Computed values

Q: What does DFT-r2SCAN give for beta-lead orthovanadate?
A: The ρ_calc is 7.01 g/cc, the energy above the convex hull of competing phases is -5 meV/atom and the cohesive energy of the solid is 5.17 eV/atom.

Q: What does DFT-r2SCAN give for Mo2TbRbO8 in P-3m1?
A: The mh* (ab plane) is 3.7 mₑ and the hole effective mass along the c axis is 4.9 mₑ.

Task: estimate the r2SCAN+rVV10 result for the (010) surface of NaAlI4 in Pnma (ending in half a plane of I over NaAlI2).
Answer: calculated surface bandgap Eg 3.95 eV

Q: What does DFT-r2SCAN give for RhPd2PtGa2 in Pmc21?
A: The volume is 14 Å³/atom.